## β-Al0.5In0.25Ga1.25O3/β-AlIn0.25Ga0.75O3 on β-Ga2O3(001)
a dielectric-dependent hybrid with spin–orbit coupling results
remark: this method failed a lab check: barrier for holes
valence band discontinuity ΔE_v (positive if higher in β-Al0.5In0.25Ga1.25O3): 0.199 eV

## β-In0.5Ga1.5O3/β-Al0.25In0.25Ga1.5O3 on β-In0.5Ga1.5O3(−201)
a dielectric-dependent hybrid with spin–orbit coupling results
remark: this method failed a lab check: barrier for holes
valence band discontinuity ΔE_v (positive if higher in β-In0.5Ga1.5O3): 0.095 eV

## β-Al0.75In0.25GaO3/β-Al0.5Ga1.5O3 on β-Al0.5Ga1.5O3(010)
a dielectric-dependent hybrid with spin–orbit coupling results
remark: this method failed a lab check: barrier for holes
valence band discontinuity ΔE_v (positive if higher in β-Al0.75In0.25GaO3): -0.004 eV

## Ba0.5Sr0.5ZrO3/Ba0.5Sr0.5HfO3 on Ba0.5Sr0.5ZrO3(001)
a dielectric-dependent hybrid with spin–orbit coupling results
valence band discontinuity ΔE_v (positive if higher in Ba0.5Sr0.5ZrO3): 0.024 eV
calculated band gap E_g of Ba0.5Sr0.5ZrO3: 5.496 eV
calculated band gap E_g of Ba0.5Sr0.5HfO3: 5.979 eV

## In0.25Ga0.75P0.4375Sb0.5625/InP on InP(001)
HSE06 with spin–orbit coupling results
valence band discontinuity ΔE_v (positive if higher in In0.25Ga0.75P0.4375Sb0.5625): 0.786 eV
calculated band gap E_g of In0.25Ga0.75P0.4375Sb0.5625: 0.853 eV
calculated band gap E_g of InP: 1.384 eV

## YAl0.5Sc0.5O3/Na0.5Ag0.5SbO3 on YAl0.5Sc0.5O3(001)
a dielectric-dependent hybrid with spin–orbit coupling results
valence band discontinuity ΔE_v (positive if higher in YAl0.5Sc0.5O3): -0.790 eV
calculated band gap E_g of YAl0.5Sc0.5O3: 7.105 eV
calculated band gap E_g of Na0.5Ag0.5SbO3: 1.707 eV